{"formula": "Cu2HfSi2", "sg": "I4/mmm", "xc": "PET-OMAD, quasi-harmonic to first order, on a structure that the potential relaxed and DFT didn't", "mean linear thermal expansion at 300 K by a learned potential [10⁻⁶/K]": 13.5, "thermal expansion along a at 300 K by a learned potential [10⁻⁶/K]": 12.9, "thermal expansion along b at 300 K by a learned potential [10⁻⁶/K]": 12.9}
{"formula": "Cu2S (dicopper sulfide)", "sg": "Pbcm", "xc": "a learned potential, quasi-harmonic to first order, on a structure that the potential relaxed and DFT didn't", "mean linear thermal expansion at 300 K by a learned potential [10⁻⁶/K]": 27.3, "mean Grüneisen parameter at 300 K by a learned potential": 1.61, "thermal pressure coefficient at 300 K by a learned potential [MPa/K]": 3.95, "thermal expansion along a at 300 K by a learned potential [10⁻⁶/K]": 27.5, "thermal expansion along b at 300 K by a learned potential [10⁻⁶/K]": 7.8, "thermal expansion along c at 300 K by a learned potential [10⁻⁶/K]": 46.6}